Computed values

Compound; Space group; Functional; Result
SnMnTl₂S₄; I4̄2m, #121; HSE06; cell volume (16 atoms) 415.1 Å³
Bi₂Sb₂Te₃; R3̄m, #166; rev-vdW-DF2; "cell volume (hexagonal axes) 701.8 Å³; number of formula units Z 3; volume per atom 33.42 Å³"
NbCa₂O₄; I4/mmm, #139; SCAN+rVV10; "cell volume 187.3 Å³; number of atoms in the cell 14"
Ga₂Al₂PAsSb₂; Amm2, #38; SevenNet-0 (machine-learned potential); "cell volume 412.3 Å³; number of formula units Z 2"
NiTiMoO6; C2/c; r²SCAN+U; "cell volume 421.9 Å³; number of atoms in the cell 36"
Ba6AgAu2N; R3; r2SCAN; "cell volume (hexagonal axes) 1191 Å³; number of atoms in the cell 30"
SnGe; Fmmm; LAK; "cell volume 404.4 Å³; number of atoms in the cell 16"
TiHfCF₂; P3m1, #156; r²SCAN+rVV10; "cell volume 59.90 Å³; number of formula units Z 1"